thortveitite-type Ca2As2O7 (C2/m) by r2SCAN meta-GGA -> volume of the conventional unit cell 316.8 Å³, number of formula units Z 2
chalcopyrite LiInTe2 (I-42d) by DFT (PBEsol) -> volume of the conventional unit cell 518.3 Å³, number of atoms in the cell 16, volume per atom 32.39 Å³
Pt₂HfSe₄Te₂ (Cm, monoclinic) by rev-vdW-DF2 -> volume of the conventional unit cell (18 atoms) 434.9 Å³
Co3GaN (Pm-3m) by r2SCAN meta-GGA -> volume of the conventional unit cell (5 atoms) 51.55 Å³
Al₅CoRu₄ (P4/mmm, tetragonal) by MACE-MPA-0 (machine-learned potential) -> volume of the conventional unit cell (10 atoms) 132.5 Å³
V₃SeS (Cmcm, orthorhombic) by BEEF-vdW -> volume of the conventional unit cell 330.8 Å³, number of formula units Z 4
Li3Ni3TaO7 (R3) by r2SCAN+U -> volume of the conventional unit cell (hexagonal axes) 383.5 Å³, number of atoms in the cell 42, volume per atom 9.130 Å³
MgAuAl2 (Cmcm) by r2SCAN meta-GGA -> volume of the conventional unit cell 286.9 Å³, number of atoms in the cell 16
Bi₇Cs₃O₉Te₃ (P6₃cm, hexagonal) by r2SCAN meta-GGA -> volume of the conventional unit cell 1439 Å³, number of atoms in the cell 44
RuSrSi (P4/nmm, tetragonal) by r2SCAN meta-GGA -> volume of the conventional unit cell 152.9 Å³, number of atoms in the cell 6
BiCu₃S₄ (P4̄3m, cubic) by r2SCAN-L -> volume of the conventional unit cell 164.0 Å³, number of atoms in the cell 8
Ti₃YN₅ (C2/m, monoclinic) by r2SCAN meta-GGA -> volume of the conventional unit cell 387.7 Å³, number of atoms in the cell 36
CBr2Se4 (Pna21) by r2SCAN+D3(BJ) -> volume of the conventional unit cell (Z = 4) 754.6 Å³, volume per atom 26.95 Å³
Au₅Pt (P4/mmm, tetragonal) by r2SCAN meta-GGA -> volume of the conventional unit cell 103.0 Å³, number of formula units Z 1
Br2ICl (C2/m) by rVV10 -> volume of the conventional unit cell 520.0 Å³, number of formula units Z 4, volume per atom 32.50 Å³
HgF2 (Fm-3m) by DFT (PBEsol) -> volume of the conventional unit cell (Z = 4) 170.6 Å³
GaMo₃C₂ (P6₃/mmc, hexagonal) by PET-OMat-S (machine-learned potential) -> volume of the conventional unit cell 149.4 Å³, number of formula units Z 2
Hf3Mo3CN5 (P3m1) by MACE-MPA-0 (machine-learned potential) -> volume of the conventional unit cell (Z = 1) 133.8 Å³
Au₇KRb₂ (P3m1, trigonal) by r2SCAN meta-GGA -> volume of the conventional unit cell 529.6 Å³, number of formula units Z 2
PdIrGe (Pnma, orthorhombic) by r2SCAN meta-GGA -> volume of the conventional unit cell 179.8 Å³, number of formula units Z 4, volume per atom 14.98 Å³
TaO₅P (Imm2, orthorhombic) by r2SCAN meta-GGA -> volume of the conventional unit cell (14 atoms) 164.5 Å³
Pd₂ScMg₂ (C2/m, monoclinic) by DFT-LDA -> volume of the conventional unit cell (Z = 2) 167.0 Å³
Tl2ZnGeSe4 (I-42m) by PET-OMAD-S (machine-learned potential) -> volume of the conventional unit cell (16 atoms) 403.1 Å³
PtMn₃As (P4̄m2, tetragonal) by r2SCAN meta-GGA -> volume of the conventional unit cell (Z = 1) 98.24 Å³, volume per atom 19.65 Å³